Computed values

r2SCAN+rVV10 predicts that Ba2SrS3 in Immm has a Pugh ratio (K/G) of 1.68, a longitudinal speed of sound of 4.60 km s⁻¹, a v$_{t}$ of 2.65 km s⁻¹, a Debye sound velocity v$_{D}$ of 2.94 km s⁻¹, a T$_{D}$ of 279 K and a glass limit of κ$_{lat}$ of 0.56 W/(m·K).